Simulation summary

Within r²SCAN, CaScB₂O₆ (R3̄, rhombohedral) is found to have a shortest B–O bond length of 1.37 Å, a shortest Sc–O bond length of 2.11 Å and a shortest Ca–O bond length of 2.38 Å.
Within r²SCAN, MnCeGe (P4/nmm, tetragonal) is found to have a shortest Mn–Ge bond length of 2.62 Å and a shortest Ce–Ge bond length of 3.13 Å.
AcYRb₂Se₄ (P2/m, monoclinic) was studied in r²SCAN+rVV10, where its shortest Y–Se bond length equals 2.91 Å, its shortest Ac–Se bond length equals 3.08 Å and its shortest Rb–Se bond length equals 3.38 Å.
Within r²SCAN, Al₃Au₇Ca₂ (P2/m, monoclinic) is found to have a shortest Au–Al bond length of 2.61 Å and a shortest Ca–Au bond length of 3.10 Å.
Within r²SCAN, Pd₄Ni₃Fe₂ (C2/m, monoclinic) is found to have a shortest Fe–Ni bond length of 2.47 Å, a shortest Fe–Pd bond length of 2.56 Å and a shortest Ni–Pd bond length of 2.56 Å.
Rb5Pb3Br12 (P-62m) was studied in r²SCAN+rVV10, where its shortest Pb–Br bond length equals 2.95 Å and its shortest Rb–Br bond length equals 3.36 Å.
Within r²SCAN, Mg2ZrPt9 (P4/mmm) is found to have a shortest Mg–Pt bond length of 2.76 Å, a distance between nearest platinum atoms of 2.78 Å and a shortest Zr–Pt bond length of 2.80 Å.
Within r²SCAN, Sr2MgIr3Sn4 (P-4m2) is found to have a shortest Ir–Sn bond length of 2.64 Å, a shortest Mg–Sn bond length of 2.77 Å and a shortest Sr–Sn bond length of 3.46 Å.
Within r²SCAN, Ga₅PdCe (P4/mmm, tetragonal) is found to have a shortest Pd–Ga bond length of 2.58 Å, a distance between nearest gallium atoms of 2.73 Å and a shortest Ce–Ga bond length of 3.02 Å.
Within r²SCAN, Ga₂Au₃Ag₄ (C2/m, monoclinic) is found to have a shortest Au–Ga bond length of 2.73 Å, a distance between nearest silver atoms of 2.77 Å and a shortest Ag–Ga bond length of 2.77 Å.
Within r²SCAN+rVV10, rock-salt LaSb is found to have a shortest La–Sb bond length of 3.27 Å.
Within r²SCAN+rVV10, Sn₂BF₇ (Pnma, orthorhombic) is found to have a shortest B–F bond length of 1.40 Å and a shortest Sn–F bond length of 2.10 Å.